Computed values

monoclinic Sn<sub>2</sub>SeBrCl (space group P2/c) was studied in r²SCAN+rVV10, where its formation energy equals -0.7 eV per atom.